Simulation summary

formula & symmetry & system & method & remark & surface energy [J/m²] \\
\hline
C$_{26}$H$_{22}$Bi$_2$Br$_6$S$_4$ & P-1 & (01-1)-oriented surface, H-terminated, with H and Br beneath & r2SCAN+rVV10 & - & 0.11 \\
orthoferrite TbFeO$_3$ & - & (100)-oriented surface, terminated by 2 O, with Tb beneath & r2SCAN+U & - & 1.39 \\
bilayer strontium ruthenate & Ccce & (110)-oriented surface, terminated by O (out of SrO$_2$), with SrO (out of SrO$_2$) and O beneath & DFT (r2SCAN) & - & 1.36 \\
ScCuPb & P6$_3$mc & (0001)-oriented surface & DFT (r2SCAN) & - & 1.31 \\
Ba2Sr3O(O2)4 & I4/mmm & (001) surface & DFT (r2SCAN) & perhaps lowered by a distortion & 0.41 \\
KSrSb & P6$_3$/mmc & (10-10)-oriented surface, slab thickness = 5.0 Å & DFT (LDA) & doubtful: it includes the strain energy of another functional's geometry & 0.88 \\
Fe$_7$Co$_2$ & P-3m1 & (01-13)-oriented surface & DFT (r2SCAN) & - & 2.61 \\
Co$_3$Ni$_3$Cu & P6$_3$/m & (0001)-oriented surface, slab thickness = 10.0 Å & r2SCAN+rVV10 & doubtful: it includes the strain energy of another functional's geometry & 2.45 \\
Hf$_2$Pt$_2$SnGe & I-42d & (001)-oriented surface & r2SCAN+rVV10 & - & 2.26 \\
scandium polonide & P6$_3$/mmc & (20-21)-oriented surface & DFT (r2SCAN) & - & 0.60 \\
Ga$_3$BNAs$_3$ & Cm & (010)-oriented surface, slab thickness = 5.5 Å & r2SCAN+rVV10 & doubtful: it includes the strain energy of another functional's geometry & 0.63 \\
NiIr7 & Fm-3m & (331) surface & DFT (r2SCAN) & - & 2.82 \\
IrCu$_2$ & P-3m1 & (0001)-oriented surface, slab thickness = 6.3 Å & r2SCAN-L & - & 1.75 \\
Cu$_6$AlSi & Pmm2 & (001)-oriented surface & DFT (r2SCAN) & - & 1.19 \\
dirhodium phosphide & Fm-3m & (111)-oriented surface & DFT-PBEsol & - & 1.87 \\
Co$_2$FeSi & Fm-3m & (210)-oriented surface & DFT (r2SCAN) & - & 2.68 \\
TaPt & Pmma & (001) surface, 14.9 Å film & DFT (r2SCAN) & - & 2.45 \\
alpha-lithium aluminium hydride & P2$_1$/c & (10-2)-oriented surface & DFT (r2SCAN) & - & 0.19 \\
titanium oxysulfate & P2$_1$2$_1$2$_1$ & (100)-oriented surface & DFT (r2SCAN) & - & 0.50 \\
Bi$_3$FeO$_7$ & P2$_1$ & (100)-oriented surface & r2SCAN+U & - & 0.61 \\
TiAl2 & I41/amd & (114) surface & DFT (r2SCAN) & - & 1.80 \\
KAlTe$_2$ & I4/mcm & (100)-oriented surface & DFT (r2SCAN) & - & 0.20 \\
ZrMoAl$_6$ & P4/mmm & (113)-oriented surface & r2SCAN+rVV10 & - & 1.91 \\
monoclinic lithium manganese sulfate & - & (011)-oriented surface, O-terminated, with Li, O, S and O beneath & r2SCAN+U & - & 0.40 \\
LiScPdGe & F-43m & (110)-oriented surface, slab thickness = 8.8 Å & DFT (r2SCAN) & - & 1.14 \\
Hf$_2$TiW$_3$ & P6$_3$/mmc & (10-11)-oriented surface & DFT (r2SCAN) & - & 2.80 \\
Y3C & Immm & (013) surface, ending in half a plane of Y over half a plane of Y, half a plane of C, half a plane of Y, half a plane of Y and Y & r2SCAN+rVV10 & - & 1.24 \\
Ta15C13 & Immm & (130) surface & DFT (r2SCAN) & - & 1.79 \\
MnFe14Al & Cmmm & (112) surface & DFT (r2SCAN) & - & 2.49 \\
CdAlGe3Si3AsS & R3m & (10-14) surface & DFT (r2SCAN) & may be polar & 1.09 \\
LiCuTe & P6$_3$mc & (10-10)-oriented surface & r2SCAN+rVV10 & - & 0.59 \\
OsIr$_3$ & Pm-3m & (211)-oriented surface & DFT (r2SCAN) & - & 3.14 \\